Mg3MnCoNi (F-43m), double counting: fixed, bands: r2scan, kelvin: 600 | r²SCAN+DMFT at 600 K with a fixed double counting | smaller of the magnetic-ion shares of the valence and conduction band edge states in DMFT, taken as 0 when no gap exists or a wide band sets it: 0.00 %
Ru₇IrO₁₆(011) surface (Immm), top layer a half-occupied layer of Ru, then O and IrO₂ and, on the other side, top layer a half-occupied layer of Ru, then O, RuO₂, O, Ru, O, RuO₂, O, Ru, O and RuO₂ | r2SCAN | mean surface energy γ: 1.95 J m⁻² | average isotropic surface stress (positive = tensile): -0.4 N/m
Fd-3m MgIn2S4(100) on Cmc21 SrBi2Ta2O9(100) | r²SCAN+rVV10 with HSE06 band edges | valence band lineup (MgIn₂S₄ measured from SrBi₂Ta₂O₉): 1.59 eV | conduction band lineup (MgIn₂S₄ measured from SrBi₂Ta₂O₉): 0.58 eV
Ba₂YAlO₅ (P2₁/c) | HSE06 | calculated E_gap: 5.38 eV